Compound & Space group & System & Theory & Remark & E$_{vac}$ − E$_F$ [eV] \\
\hline
monoclinic SnZnCu$_2$TeSe$_3$ & Cm, #8 & (20$\bar{1}$) slab, terminated by ZnSe$_2$ over Sn & r2SCAN+rVV10 & - & 5.34 \\
tetragonal AuCu & I4$_1$/amd, #141 & (001) slab & r2SCAN & - & 4.85 \\
Al$_4$Pt$_4$Ba & - & (101) slab, around 8 Å in thickness, indices relative to the ordered structure's axes & LDA & - & 4.46 \\
hexagonal Ru$_7$W & P$\bar{6}$m2, #187 & (10$\bar{1}$1) slab, terminated by 2 Ru over 2 Ru and WRu & r2SCAN & - & 4.52 \\
tetragonal dimolybdenum boride & I4/m, #87 & (100) slab & r2SCAN & - & 4.52 \\
tetragonal Ag$_3$MnSe$_4$ & I$\bar{4}$2m, #121 & (100) slab, 11.7 Å thick film & PBEsol & - & 5.36 \\
cubic Co$_6$Ti$_2$B & Fm$\bar{3}$m, #225 & (111) slab, 12.5 Å thick film & r2SCAN & doubtful & 5.26 \\
IrAuSn4 & - & (101) film, about 11 Å thick ({111} on the underlying cubic axes), with Pb for the outermost Sn & LDA & - & 3.88 \\
orthorhombic AlGa$_2$PtLa & Imm2, #44 & (112) slab, terminated by Ga over LaGaAl & r2SCAN & - & 3.96 \\
rhombohedral Pd$_2$Rh$_3$ & R$\bar{3}$m, #166 & (0001) slab & r2SCAN+rVV10 & - & 5.11 \\
cubic AlTaOs$_2$ & Fm$\bar{3}$m, #225 & (221) slab & r2SCAN & - & 4.60 \\
skutterudite Ru$_4$LaAs$_{12}$ & - & (211) slab, terminated by As over As and As & r2SCAN & - & 4.98 \\
hexagonal CuSb & P6$_3$/mmc, #194 & (11$\bar{2}$2) slab & r2SCAN+rVV10 & - & 4.60 \\
orthorhombic Ga$_2$Sc & Cmmm, #65 & (001) slab, terminated by Sc$_2$Ga over 3 Ga & r2SCAN & - & 3.75 \\
orthorhombic SnLa$_3$Si & Cmmm, #65 & (021) slab & r2SCAN & - & 3.47 \\
rhombohedral Pt$_3$Hf$_2$Mg$_2$ & R$\bar{3}$m, #166 & (10$\bar{1}$1) slab, 7.8 Å thick film & r2SCAN & - & 3.27 \\